DFT results

CsCoFeO$_4$ (I$\bar{4}$), transition: Curie by r2SCAN linear response, Monte Carlo -> Curie temperature from linear-response exchange parameters 1578 K
Mn$_6$Fe$_3$Se$_{10}$ (C222), transition: Curie by r2SCAN linear response, Monte Carlo -> Curie temperature from linear-response exchange parameters 415 K
MnFeBeB (Pmc2$_1$), transition: Curie by PBE linear response, Monte Carlo -> Curie temperature from linear-response exchange parameters 1203 K